First-principles data

ordered In$_{0.25}$Ga$_{0.75}$As (space group No. 121), at 3 GPa | DFT (r2SCAN) | min. optical phonon freq. at Γ (imag. as negative): 67.57 1/cm
TaCoNiB2 (space group I-4m2), (114) surface, no spin | DFT (r2SCAN) | surface energy γ: 3.2 J/m^2